| Crystal | Space group | System | experiment | Functional | Remark | Result |
|---|---|---|---|---|---|---|
| α-quartz SiO2 | - | - | thermal conductivity = 7.6 W/(m K) (quartz, 293 K), thermal conductivity = 6.8 W/(m K) (α-quartz, single crystal, in the basal plane, 273 K), thermal conductivity = 13 W/(m K) (quartz, single crystal, along c, approximate value) | r²SCAN | - | minimum optical phonon frequency ω_min at the Γ point (imaginary modes negative) 129.4 1/cm; κl,avg (300 K) 6.904 W/m-K; lattice thermal conductivity perpendicular to the c axis at 300 K 5.362 W/m-K; κph ∥ c at 300 K 9.988 W/m-K; average κL at 300 K (isotopically pure) 6.920 W/m-K |
| HfCu5Al4 | P4/mmm | - | - | PBEsol | - | minimum optical phonon frequency ω_min at the Γ point (imaginary modes negative) 68.79 1/cm |
| MgCd2Se3 | Cmc21 | - | - | r²SCAN | - | minimum optical phonon frequency ω_min at the Γ point (imaginary modes negative) 38.65 1/cm |
| ZrAgAl | P-6m2 | - | - | SOGGA | - | minimum optical phonon frequency ω_min at the Γ point (imaginary modes negative) 109.5 1/cm |
| Pb2SeTe | P4/nmm | - | - | GFN1-xTB (tight binding) | - | minimum optical phonon frequency ω_min at the Γ point (imaginary modes negative) -83.66 1/cm |
| COS | R3m | at a pressure of 1.5 GPa | - | LDA | - | minimum optical phonon frequency ω_min at the Γ point (imaginary modes negative) 145.9 1/cm |
| CdPb3SeTe3 | R3m | - | - | SevenNet-l3i5 (machine-learned potential) | - | minimum optical phonon frequency ω_min at the Γ point (imaginary modes negative) 30.05 1/cm |
| Ca2SbN3 | C2/c | - | - | HSE06 | - | minimum optical phonon frequency ω_min at the Γ point (imaginary modes negative) 123.1 1/cm |
| CdB2O4 | Cccm | uniaxially strained by +1.6% along [100] | - | r²SCAN | - | minimum optical phonon frequency ω_min at the Γ point (imaginary modes negative) 47.77 1/cm; mean high-frequency relative permittivity 3.260; static refractive index n(0) averaged over directions 1.806 |
| Pd8TeS | P-4 | - | - | PBEsol | - | minimum optical phonon frequency ω_min at the Γ point (imaginary modes negative) 63.26 1/cm |
| Cd3HgS2Te2 | P3m1 | uniaxially strained by +2% along [0001], zero transverse strain | - | r²SCAN | - | minimum optical phonon frequency ω_min at the Γ point (imaginary modes negative) 20.21 1/cm |
| Hf2VRu | P4/mmm | - | - | SevenNet-l3i5 (machine-learned potential) | not the ground state | minimum optical phonon frequency ω_min at the Γ point (imaginary modes negative) 91.01 1/cm |
| LaBrI2 | P21/m | - | - | PBEsol | - | minimum optical phonon frequency ω_min at the Γ point (imaginary modes negative) 58.49 1/cm; mean high-frequency relative permittivity 5.535; static refractive index n(0) averaged over directions 2.353 |
| Ga4Al2As5Sb | P3m1 | - | - | PBEsol | - | minimum optical phonon frequency ω_min at the Γ point (imaginary modes negative) 34.86 1/cm |
| B2AsSb | R3m | - | - | MACE-MPA-0 (machine-learned potential) | - | minimum optical phonon frequency ω_min at the Γ point (imaginary modes negative) 74.02 1/cm |
| GeC | P63/mmc | uniaxially strained by -3.6% along [0001], zero transverse strain | - | vdW-DF2 | - | minimum optical phonon frequency ω_min at the Γ point (imaginary modes negative) 39.24 1/cm |
| Cd3HgSTe3 | P3m1 | -1.5% uniaxial strain along [11-20] | - | r²SCAN | - | minimum optical phonon frequency ω_min at the Γ point (imaginary modes negative) 18.51 1/cm |
| PdNiTe4 | P2/m | applied [001]–[010] shear of +6.75% | - | r2SCAN+D3(BJ) | - | minimum optical phonon frequency ω_min at the Γ point (imaginary modes negative) 66.66 1/cm |
| ZnAl2SnP4 | I-42m | - | - | HSE06 | - | minimum optical phonon frequency ω_min at the Γ point (imaginary modes negative) 106.5 1/cm |
| MgAl2SnO6 | P-3m1 | - | - | MACE-MPA-0+D3(BJ) (machine-learned potential) | - | minimum optical phonon frequency ω_min at the Γ point (imaginary modes negative) 64.16 1/cm |
| LaPt4Al3 | R-3m | (11-20)-plane biaxial strain: +2.25%, cell clamped out of plane | - | HSE06 | - | minimum optical phonon frequency ω_min at the Γ point (imaginary modes negative) 59.90 1/cm |
| MgRhZn | Amm2 | +1% biaxial strain in the (100) plane | - | PET-OMAD-S (machine-learned potential) | - | minimum optical phonon frequency ω_min at the Γ point (imaginary modes negative) 75.17 1/cm |
| In2Y6Ga3Si | I4mm | - | - | SevenNet-l3i5 (machine-learned potential) | - | minimum optical phonon frequency ω_min at the Γ point (imaginary modes negative) 36.32 1/cm |
| Ag2PS3 | Imm2 | - | - | r²SCAN | - | minimum optical phonon frequency ω_min at the Γ point (imaginary modes negative) 41.23 1/cm |
| FrLaO2 | P63/mmc | - | - | PET-MAD-S 1.6 (machine-learned potential) | - | minimum optical phonon frequency ω_min at the Γ point (imaginary modes negative) 33.20 1/cm |
| Ag2P2O7 | C2/m | applied [001]–[010] shear of +3.38% | - | MACE-MPA-0 (machine-learned potential) | - | minimum optical phonon frequency ω_min at the Γ point (imaginary modes negative) 15.57 1/cm |
| Mg2CdZnSe4 | Cm | (001)-plane biaxial strain: +1.6%, cell clamped out of plane | - | r²SCAN | - | minimum optical phonon frequency ω_min at the Γ point (imaginary modes negative) 47.84 1/cm; mean high-frequency relative permittivity 5.199; static refractive index n(0) averaged over directions 2.280 |
| CsRbSrS2O8 | R3m | - | - | r²SCAN | - | minimum optical phonon frequency ω_min at the Γ point (imaginary modes negative) -49.90 1/cm; mean high-frequency relative permittivity 2.530; static refractive index n(0) averaged over directions 1.591; birefringence (ne − no) -0.015 |
| Mg2ScSn | P4/mmm | - | - | PBEsol | - | minimum optical phonon frequency ω_min at the Γ point (imaginary modes negative) 143.1 1/cm |
| HfVInC | P-3m1 | - | - | PET-OMAD-S (machine-learned potential) | - | minimum optical phonon frequency ω_min at the Γ point (imaginary modes negative) 58.53 1/cm |
| Y2In2AlN5 | R-3m | +1.5% shear strain between [0001] and [11-20] | - | PBEsol | - | minimum optical phonon frequency ω_min at the Γ point (imaginary modes negative) 75.86 1/cm; mean high-frequency relative permittivity 8.927; static refractive index n(0) averaged over directions 2.988 |
| BaMnGe | P4/nmm | -2% equibiaxial strain in (100) | - | PBEsol | doubtful: this method may have relaxed the cell to another structure than the given one | minimum optical phonon frequency ω_min at the Γ point (imaginary modes negative) 61.33 1/cm |